Computed values

crystal, space group, system, functional, electronic specific heat coefficient Cel/T [mJ/(mol K²)]
MoSi2-type Ti2Zn, I4/mmm, -, PBEsol+DMFT, 8.715
cubic O3PrV, #221, -, PBEsol+DMFT, 22.850
orthorhombic iron pernitride (FeN2), #58, -, PBEsol+DMFT, 19.080
tetragonal Co5P2Y2, #123, biaxially strained by +3% in the (001) plane, PBEsol+DMFT, 28.170
orthorhombic Fe2MnMo3Nb3W3, #44, -, PBEsol+DMFT, 54.66
monoclinic Co2PdSe4, #12, -, PBEsol+DMFT, 13.321
zinc-blende manganese mononitride (MnN), -, -, PBEsol+DMFT, 8.946
tetragonal AgAl3FeMn, #139, -, PBEsol+DMFT, 82.02
orthorhombic CLa2Ru, #71, -, PBEsol+DMFT, 8.896
CCr2Pd2, -, "(10-11) film, about 7 Å thick, orientation given in the ordered crystal's axes, with iron in place of the outermost chromium", PBEsol+DMFT, 29.385
orthorhombic Al3CoIrNi, #38, -, PBEsol+DMFT, 12.330
rhombohedral AlCo2Cu5, #166, "uniaxially strained by +1.5% along [0001], zero transverse strain", PBEsol+DMFT, 73.752
(010)-oriented orthorhombic Al4Co2Ru3Ta surface, #38, 4.2 Å thick film, PBEsol+DMFT, 51.59
tetragonal cobalt digermanide (CoGe2), #136, biaxially strained by +1% in the (001) plane, PBEsol+DMFT, 4.083
Ni2CuSn, Fm-3m, -3% biaxial strain in the (111) plane, PBEsol+DMFT, 5.412
tetragonal ErGa4V2, #139, -, PBEsol+DMFT, 10.801